crystal & symmetry & method & average electron effective mass [m_0] \\
\hline
ScAlWO6 & P312 & AK13 & 1.66 \\
Sr3GeP4 & Pnma & r2SCAN+rVV10 & 0.42 \\